Compound & Space group & Case & Theory & Result \\
\hline
Sr$_2$NH & R-3m & uniaxially strained by +1.2% along [11-20] & r2SCAN+D4 & theoretical band gap E$_g$ 2.12 eV \\
HfNbCN & P3m1 & - & PW91 & ΔE$_f$ -1.09 eV/atom \\
Cu3Au-type InPt$_3$ & - & - & GGA-PBE & DOS within ~0.2 eV of E$_F$ 0.778 states/eV per atom; mean Fermi velocity ⟨v$_F$⟩ 3.847 10⁵ m/s \\
Pd-Zn compound Pd$_3$Zn$_4$ & I4/mmm & - & r²SCAN & density ρ 9.90 g/cm³; energy above the convex hull of competing phases 20 meV per atom; cohesive energy 3.11 eV/atom; density of states at the Fermi energy 0.28 per eV per atom \\